Computed values

| Crystal | Space group | Theory | Average volume per atom [Å3/atom] |
|---|---|---|---|
| GeO (germanium monoxide) | P6₃mc | r²SCAN+rVV10 | 15.8 |